According to r²SCAN+rVV10, Ti₁₃W₂O₃₂ (C2, #5) has a volume of the unit cell (Z = 2) of 1088 Å³. According to DFT (PBE), Hf₃TiO₈ (P4̄m2, #115) has a volume of the unit cell of 132.1 Å³, a number of formula units Z of 1 and a volume per atom of 11.01 Å³. According to r2SCAN meta-GGA, La2AuCu (Pmc21) has a volume of the unit cell of 210.9 Å³, a number of atoms in the cell of 8 and a volume per atom of 26.37 Å³. At the r²SCAN+rVV10 level, CoSiTe (Pbca, #61) shows a unit cell volume of 400.1 Å³ and a number of formula units Z of 8. At the MACE-MPA-0 (machine-learned potential) level, Al₃InSb₃As (R3m, #160) shows a cell volume (hexagonal axes) of 709.3 Å³ and a number of formula units Z of 3. According to r2SCAN meta-GGA, LiCu2SbS4 (I-42m) has a unit cell volume (Z = 2) of 321.4 Å³. According to r2SCAN meta-GGA, CaZn2 (Imma) has a cell volume V (12 atoms) of 247.3 Å³. At the vdW-DF3-opt2 level, CsCl-type LaAg (Pm3̄m, #221) shows a cell volume V (2 atoms) of 54.06 Å³.